DFT results

| Crystal | Symmetry | Method | Result |
|---|---|---|---|
| lanthanum aluminum nitride (La9Al3N2) | P-3m1 | r2SCAN | volume of the conventional unit cell (14 atoms) 391.4 Å³ |
| In4As3N | Pm-3m | HSE06 | volume of the unit cell (Z = 1) 164.6 Å³ |
| La8Ge5Bi | I-4 | PBEsol | cell volume (28 atoms) 807.5 Å³; volume per atom 28.84 Å³ |
| CaGeSe2O8 | R-3m | LDA | volume of the conventional unit cell (hexagonal axes) 458.5 Å³; number of formula units Z 3 |
| lithium magnesium fluoride (LiMgF3) | R-3c | r2SCAN0 | volume of the unit cell (hexagonal axes) 298.8 Å³; number of atoms in the cell 30; volume per atom 9.960 Å³ |
| tantalum titanium nitride (Ta2TiN3) | Cm | PBEsol | unit cell volume (12 atoms) 123.2 Å³; volume per atom 10.27 Å³ |
| Bi | C2/m | r2SCAN | unit cell volume (4 atoms) 135.1 Å³ |
| thallium copper telluride (TlCu2Te2) | I4/mmm | r2SCAN | volume of the unit cell 250.1 Å³; number of atoms in the cell 10 |
| SnSi4Ge2C | Pm | r2SCAN | volume of the conventional unit cell 155.9 Å³; number of atoms in the cell 8 |
| AsTlF6 | R-3 | PBEsol | volume of the conventional unit cell (hexagonal axes, Z = 3) 393.1 Å³ |
| CaFAt | P4/nmm | HSE06+D3 | cell volume V (Z = 2) 156.5 Å³ |
| ZrW2 | Fd-3m | r2SCAN | volume of the conventional unit cell 440.2 Å³; number of atoms in the cell 24 |
| ZrTi2C | Cmmm | r2SCAN | unit cell volume (8 atoms) 127.5 Å³ |
| Cs2Si2O3S2 | Cmc21 | r2SCAN+rVV10 | volume of the conventional unit cell 786.6 Å³; number of atoms in the cell 36 |
| Pt-Rh-Cu-Al compound Pt3RhCu2Al6 | I4mm | HSE06 | unit cell volume 332.1 Å³; number of formula units Z 2 |
| AgZnSeBr | Pca2_1 | r2SCAN+rVV10 | volume of the conventional unit cell 408.8 Å³; number of formula units Z 4 |
| Pb4SnSe4Te | R3m | PBEsol | cell volume V (hexagonal axes, 30 atoms) 864.8 Å³ |
| tungsten nitride (WN) | P6_3/mmc | PBE | cell volume (Z = 4) 82.03 Å³ |
| Ir-Ga compound Ir3Ga | I4/mcm | r2SCAN | unit-cell volume (16 atoms) 228.6 Å³ |
| Sc3Be4Ge2 | P-3m1 | r2SCAN | volume of the conventional unit cell (9 atoms) 133.4 Å³ |
| Ge3Sn11 | R3m | GFN1-xTB (tight binding) | volume of the conventional unit cell (hexagonal axes, 42 atoms) 1329 Å³; volume per atom 31.63 Å³ |
| strontium lead sulfide (Sr3PbS4) | Pmmm | PET-MAD-S 1.6 (machine-learned potential) | cell volume V (Z = 1) 219.6 Å³; volume per atom 27.45 Å³ |
| ruthenium boride (Ru3B) | P-3m1 | r2SCAN | conventional cell volume 94.72 Å³; number of atoms in the cell 8; volume per atom 11.84 Å³ |
| Zr3Si3N8 | R3 | PET-OMat-S (machine-learned potential) | unit cell volume (hexagonal axes, 42 atoms) 505.9 Å³ |
| Hf2VRh9 | P-3m1 | HISS | volume of the unit cell 170.4 Å³; number of atoms in the cell 12 |
| RbVO2(SO4) | P2_12_12_1 | r2SCAN | volume of the conventional unit cell (36 atoms) 540.0 Å³ |
| KNaMnCl6 | P312 | HSE06 | unit cell volume 263.2 Å³; number of atoms in the cell 9 |
| ScAs3Se6 | Pm | r2SCAN+rVV10 | unit cell volume 248.0 Å³; number of atoms in the cell 10 |
| W-Mo-Ga compound WMo2Ga | P4_2/mmc | HSE06 | cell volume (Z = 2) 120.0 Å³; volume per atom 15.01 Å³ |
| indium aluminum antimonide (In3AlSb4) | P-43m | r2SCAN | unit cell volume 269.0 Å³; number of formula units Z 1; volume per atom 33.63 Å³ |
| rubidium lanthanum actinium telluride (Rb3LaAc2Te6) | C2/m | r2SCAN+rVV10 | unit-cell volume (24 atoms) 1011 Å³; volume per atom 42.11 Å³ |
| Rb2TlGaSe6 | Cm | PBEsol | unit cell volume 599.4 Å³; number of formula units Z 2 |